r²SCAN+U predicts that Gd2MoO6 (I41/acd) has a frequency of the softest optical mode at the Brillouin-zone center of 35 cm-1. DFT (r2SCAN) gives triclinic La8LuSc5Al2O24 (P-1) a frequency of the softest optical mode at the Brillouin-zone center of 68 cm-1, a frequency of the highest optical mode at the Γ point (LO–TO splitting included) of 702 cm-1 and a mean infrared-active phonon frequency of 170 cm-1.